Computed values

Q: What does PBEsol give for Ti₄CuNi₇Al₄ (P4̄3m, cubic)?
A: The unit-cell volume is 199.6 Å³ and the number of atoms in the cell is 16.